DFT results

orthorhombic HfO8Zr3 (Pmm2, No. 25) by PET-OMat-S (machine-learned potential) -> unit cell volume 137.7 Å³, number of formula units Z 1